Simulation summary

[PET-OMAD-S (machine-learned potential)] IrCuAl4 (I422): unit-cell volume = 180.1 Å³, number of formula units Z = 2
[r2SCAN] Ca2Ir3Sn5 (Cmc21): unit-cell volume = 851.6 Å³, number of formula units Z = 4, volume per atom = 21.29 Å³